nordenskiöldine (CaSnB2O6); DFT (r2SCAN); highest mode slope: 5.2 cm-1/GPa; highest mode Gruneisen parameter: 0.51; least Gruneisen parameter of modes from 50 cm-1: -0.28; bulk modulus: 122 GPa
Ba3Sb2S7 in C2/c, #15, N_S defect, at (0.05, 0.25, 0.18), Wyckoff 8f, defect E_form minimized over allowed chemical potentials; r2SCAN+rVV10 with HSE06 band edges; formation energy with Fermi level in mid gap: 3.07 eV
Ti2RhAl in I4/mmm; DFT (r2SCAN); states at the Fermi level per eV per atom of its element (Ti 3d): 0.66; states at the Fermi level per eV per atom of its element (Rh 4d): 0.33; states at the Fermi level per eV per atom of its element (Al 3p): 0.20
UK2As2Se6 in P-1, #2; r2SCAN+rVV10; electron mass (along b): 7.2 m_e
ordered Ga0.5Al0.5P in P-4m2, #115, holes; HSE06 + SOC; Seebeck coefficient at 300 K (doping 1e+18 per cm³): 544 μV/K; Seebeck coefficient at 300 K (doping 1e+19 per cm³): 349 μV/K; Seebeck coefficient at 300 K (doping 1e+20 per cm³): 175 μV/K; Seebeck coefficient at 300 K (doping 1e+21 per cm³): 52 μV/K
CaYIr6B4 in Pmmm; DFT (r2SCAN); volume: 13.3 Å³ per atom
Zn17Y2 in R-3m, #166, +2.4% (0001) biaxial strain; DFT (LDA) (remark: doubtful); extinction coefficient at 589 nm: 5.224
AmP2O7 in Pca21, #29; DFT (r2SCAN); electrons per atom (filled shells, O 2p): 4.9; band centre from the valence band top (filled shells, O 2p): -3.09 eV
Ga6Ir4La in P-6m2, #187; DFT (r2SCAN); interband ε2 (0.5 eV): 111; interband ε2 (0.75 eV): 57; interband ε2 (1 eV): 42; interband ε2 (1.25 eV): 32; interband ε2 (1.5 eV): 24; interband ε2 (2 eV): 21
NiCo2 in C2/m, #12; DFT (r2SCAN); bulk modulus: 225 GPa
TiAgCsCl6 in P312, #149; r2SCAN+rVV10 shifted to the HSE06 gap; calculated onset above band gap: 0.00 eV; onset of direct absorption at 10 per μm: 2.61 eV; direct absorption at 589 nm: 0.00 per μm; efficiency of an ideal solar cell 0.5 μm thick by direct absorption: 8.5 %
Y2Ti6N in P-3m1, #164; HSE03; calculated band gap: 0.00 eV
K3SmSi2O7 in P63/mcm; r2SCAN shifted to the HSE06 gap (remark: 4f levels left out); onset of direct absorption at 1 per μm: 6.22 eV; calculated onset above band gap: 1.02 eV; onset of direct absorption at 10 per μm: 7.43 eV; direct absorption at 589 nm: 0.00 per μm; efficiency of an ideal solar cell 0.5 μm thick by direct absorption: 0.0 %
Al3Fe2La3 in C2/m, #12; DFT (r2SCAN); elastic constant (C46): -1.0 GPa
Hg3Se2Cl2 in I213, #199, Hg_i defect; r2SCAN+rVV10 with HSE06 band edges (remark: further charges may be stable); transition level above valence band (+2/0): 2.06 eV; transition level below conduction band (+2/0): 0.83 eV
SnIn2Te4 in P-42m, #111; r2SCAN+rVV10; energy above hull: 130 meV/atom; cohesive energy: 2.93 eV/atom; density: 5.17 g/cm³; formation energy with spin-orbit coupling: -0.246 eV/atom